Computed values

Task: estimate the a dielectric-dependent hybrid with spin–orbit coupling result for the KTaO₃/Ba₀.₅Ca₀.₅HfO₃ heterojunction (substrate: Ba₀.₅Ca₀.₅HfO₃(001)).
Answer: hole barrier from the first layer into the second 0.436 eV, calculated first layer's gap 3.584 eV and calculated second layer's gap 6.051 eV

Task: estimate the PET-OMat-S (machine-learned potential) result for ScHfCoZn (P4mm).
Answer: lowest optical phonon at the zone centre (negative if imaginary) 110.1 cm⁻¹

Q: What does PET-OMat-S (machine-learned potential) give for SiGe (R-3m) (+3% biaxial strain in the (11-20) plane)?
A: The lowest optical phonon at the zone centre (negative if imaginary) is 56.27 cm⁻¹.

Task: estimate the r2SCAN+rVV10 result for the (114) AgCu₂SbTe₄ surface (I4̄2m).
Answer: surface energy 0.45 J/m2

Task: estimate the PET-OMat-S (machine-learned potential) result for V₂PdLi (P4/mmm) (remark: without LO-TO splitting).
Answer: highest zone-center phonon 477 cm-1

Task: estimate the DFT-r2SCAN result for Y₃Ru₂Ge₇ (Cmmm).
Answer: states at the Fermi level per eV per atom of its element (Y 4d) 0.40, states at the Fermi level per eV per atom of its element (Ru 4d) 0.54, states at the Fermi level per eV per atom of its element (Ge 4s) 0.046 and states at the Fermi level per eV per atom of its element (Ge 4p) 0.23

Q: What does r2SCAN+rVV10 give for Al₂SbAs (I4̄2d)?
A: The mean Bader basin volume (Al) is 8.6 Å³, the mean Bader basin volume (Sb) is 46.2 Å³ and the mean Bader basin volume (As) is 39.5 Å³.

Q: What does DFT-PBEsol give for BeZn3O4 (I-42m) (at 2.5 GPa)?
A: The lowest optical phonon at the zone centre (negative if imaginary) is 136.5 cm⁻¹.

Task: estimate the r2SCAN+rVV10 with HSE06 band edges result for P4̄m2 InGaAs₂ (112) [zincblende (110)] on an I4/mmm Bi₂O₂Se (103) substrate.
Answer: valence offset (film less substrate) 0.76 eV

Q: What does DFT-r2SCAN give for CoGaGe (P4/nmm) (remark: without LO-TO splitting)?
A: The highest zone-center phonon is 282 cm-1.

Task: estimate the DFT-HSE06 result for Re on In's site in amorphous InGaZnO4 (remark: this method missed its lab check; a learned potential made the glass).
Answer: standard deviation over sites of the vertical level above valence band (charge +2 to +3) 0.31 eV and standard deviation over sites of the vertical level above valence band (charge +1 to +2) 0.26 eV

Task: estimate the DFT-HSE06 result for a statistically disordered mixed crystal of ZnV₀.₅Cr₁.₅O₄ (Fd3̄m).
Answer: calculated band gap 3.08 eV

Task: estimate the DFT-r2SCAN result for Zr₄Co₃In₁₆ (P4/mmm).
Answer: interband ε2 (3 eV) 20 and interband ε2 (5 eV) 11

Task: estimate the HSE06 with spin-orbit coupling where it matters, at 300 K result for Sr5Cd3Sb3F7 (P4/nmm) (carriers: holes).
Answer: density-of-states mass of the holes in HSE06 0.80 mₑ

Task: estimate the DFT-r2SCAN result for La₂In₈Al (P4/mmm).
Answer: elastic constant (C11) 83.0 GPa, elastic constant (C12) 32.6 GPa, elastic constant (C13) 41.1 GPa, elastic constant (C33) 81.5 GPa, elastic constant (C44) 26.5 GPa and elastic constant (C66) 24.1 GPa

Q: What does PET-OMat-S (machine-learned potential) give for a neutral Y vacancy in YRuIn5 (P4/mmm) (28-atom cell, from the pure elements)?
A: The formation energy is 2.33 eV.

Task: estimate the r2SCAN+U result for HfTi₃O₅ (P1).
Answer: largest atomic moment 1.13 μB and magnetisation 0.00 T

Task: estimate the r2SCAN+U result for Ti₂O₃ (C2/m).
Answer: mean Bader basin volume (Ti) 7.9 Å³ and mean Bader basin volume (O) 11.1 Å³

Q: What does DFT-r2SCAN give for V(Bi)⁰ in Zr₄C₂BiP (P6̄m2) (μ_Bi at the Bi-rich limit)?
A: The unrelaxed formation energy is 1.17 eV.

Task: estimate the DFT-r2SCAN result for Ru₂NiRhAl₂ (P4mm) (at a pressure of 5 GPa).
Answer: volume 12.7 Å³/atom

Q: What does r2SCAN+D4 give for orthorhombic LiGaS₂?
A: The formation energy is -1.20 eV/atom.

Q: What does PBEsol+DMFT give for Ta2Rh (I4/mcm)?
A: The calculated band gap is 0.00 eV.

Task: estimate the DFT-HSE06 result for Pd₃Cu₃Sn₂ (Pmmm).
Answer: calculated band gap 0.00 eV

Q: What does DFT-HSE06 give for LiSnSe₂ (R3̄m)?
A: The calculated band gap is 0.00 eV.

Q: What does r2SCAN shifted to the HSE06 gap give for In₇IrVO₈ (F4̄3m)?
A: The refractive index at long wavelengths is 2.37, the electronic permittivity is 5.61, the refractive index at 589 nm is 2.52, the onset of direct absorption at 1 per μm is 2.27 eV, the calculated onset above band gap is 0.49 eV and the onset of direct absorption at 10 per μm is 3.34 eV.

Task: estimate the DFT-r2SCAN result for perovskite-type PrRh₃B.
Answer: electrons per atom (filled shells, Pr 5d) 2.1, band centre from the Fermi level (filled shells, Pr 5d) -2.64 eV, electrons per atom (filled shells, Rh 4d) 8.3, band centre from the Fermi level (filled shells, Rh 4d) -2.38 eV, electrons per atom (filled shells, B 2p) 2.4 and band centre from the Fermi level (filled shells, B 2p) -4.10 eV

Task: estimate the r2SCAN+U result for MgMnInO₄ (P4₁22) (temperature: 300 K).
Answer: frequency below which heat is carried (50%) 65 cm-1 and frequency below which heat is carried (90%) 162 cm-1

Q: What does r2SCAN+SOC give for Pt₂Pd₅ (C2/m)?
A: The density of states within about 0.4 eV of the Fermi level is 1.522 states/eV per atom.

Q: What does r2SCAN+D3(BJ) give for hexagonal Sb₂Te ((0001)-plane biaxial strain: +1%)?
A: The lowest optical phonon at the zone centre (negative if imaginary) is 24.60 cm⁻¹.

Q: What does DFT-HSE06 give for CaTb₂Se₄ (P2/m) (remark: 4f levels left out)?
A: The calculated least direct gap is 1.84 eV.

Task: estimate the DFT-r2SCAN result for Li₂Ti₃VO₈ (P4₃32) (remark: not the ground state).
Answer: density 3.828 g/cm³, mean distance to the nearest neighbour 1.960 Å, lattice constant a 8.357 Å and mean distance from the V site to its 6 nearest neighbours 2.059 Å

Task: estimate the r2SCAN with HSE06 band edges result for V(Ca) in Sr₂CaO₃ (P3̄m1) (at the defect's most favorable μ limit).
Answer: formation energy with Fermi level in mid gap 0.83 eV